- RbK₂IF₈ (I4̄m2): DFT (r2SCAN) distance to the convex hull 41 meV per atom, cohesive energy (E_coh) 3.22 eV/atom, ρ 3.53 g/cm^3, DFT+SOC formation energy -2.318 eV/atom